Calculated properties

r²SCAN predicts that Hf$_3$Te (I$\bar{4}$) has a N_5d(E$_F$) of Hf in states/(eV·Hf atom) of 0.67, a N_5s(E$_F$) of Te in states/(eV·Te atom) of 0.015 and a N_5p(E$_F$) of Te in states/(eV·Te atom) of 0.063. r²SCAN+rVV10 gives CaY$_2$Te$_3$ (P$\bar{3}$m1) a N_3d(E$_F$) of Ca in states/(eV·Ca atom) of 0.19, a N_4d(E$_F$) of Y in states/(eV·Y atom) of 0.91, a N_5s(E$_F$) of Te in states/(eV·Te atom) of 0.003 and a N_5p(E$_F$) of Te in states/(eV·Te atom) of 0.046. r²SCAN predicts that Ag$_4$In$_3$ (I4/mmm) has a N_4d(E$_F$) of Ag in states/(eV·Ag atom) of 0.046, a N_5s(E$_F$) of In in states/(eV·In atom) of 0.10 and a N_5p(E$_F$) of In in states/(eV·In atom) of 0.36. r²SCAN predicts that MgNi$_3$Si$_2$ (P6/mmm) has a N_3d(E$_F$) of Ni in states/(eV·Ni atom) of 0.67 and a N_3p(E$_F$) of Si in states/(eV·Si atom) of 0.36. r²SCAN gives Ba$_2$CaZn$_3$Ge$_4$ (P$\bar{4}$m2) a N_5d(E$_F$) of Ba in states/(eV·Ba atom) of 0.26, a N_3d(E$_F$) of Ca in states/(eV·Ca atom) of 0.34, a N_3d(E$_F$) of Zn in states/(eV·Zn atom) of 0.017, a N_4s(E$_F$) of Ge in states/(eV·Ge atom) of 0.030 and a N_4p(E$_F$) of Ge in states/(eV·Ge atom) of 0.55. r²SCAN gives Sc$_3$TaRu$_4$ (I4/mmm) a N_3d(E$_F$) of Sc in states/(eV·Sc atom) of 0.29, a N_5d(E$_F$) of Ta in states/(eV·Ta atom) of 0.42 and a N_4d(E$_F$) of Ru in states/(eV·Ru atom) of 0.27. r²SCAN gives NiRhSn$_4$ (P4/mmm) a N_3d(E$_F$) of Ni in states/(eV·Ni atom) of 0.43, a N_4d(E$_F$) of Rh in states/(eV·Rh atom) of 0.34, a N_5s(E$_F$) of Sn in states/(eV·Sn atom) of 0.090 and a N_5p(E$_F$) of Sn in states/(eV·Sn atom) of 0.25. r²SCAN predicts that Y3Cu3Si (C2/m) has a N_4d(E$_F$) of Y in states/(eV·Y atom) of 1.00, a N_3d(E$_F$) of Cu in states/(eV·Cu atom) of 0.096 and a N_3p(E$_F$) of Si in states/(eV·Si atom) of 0.29. r²SCAN predicts that HoMoC$_2$ (Pnma) has a N_5d(E$_F$) of Ho in states/(eV·Ho atom) of 0.29, a N_4d(E$_F$) of Mo in states/(eV·Mo atom) of 0.61 and a N_2p(E$_F$) of C in states/(eV·C atom) of 0.20. r²SCAN gives ScHfNi$_2$Al$_4$ (Amm2) a N_3d(E$_F$) of Sc in states/(eV·Sc atom) of 0.36, a N_5d(E$_F$) of Hf in states/(eV·Hf atom) of 0.54, a N_3d(E$_F$) of Ni in states/(eV·Ni atom) of 0.18 and a N_3p(E$_F$) of Al in states/(eV·Al atom) of 0.12. r²SCAN predicts that Nb$_4$BC$_2$ (Cmcm) has a N_4d(E$_F$) of Nb in states/(eV·Nb atom) of 0.52, a N_2p(E$_F$) of B in states/(eV·B atom) of 0.078 and a N_2p(E$_F$) of C in states/(eV·C atom) of 0.078. r²SCAN gives Mn$_2$Pd$_6$Ag (C2/m) a N_3d(E$_F$) of Mn in states/(eV·Mn atom) of 0.10, a N_4d(E$_F$) of Pd in states/(eV·Pd atom) of 0.40 and a N_4d(E$_F$) of Ag in states/(eV·Ag atom) of 0.048.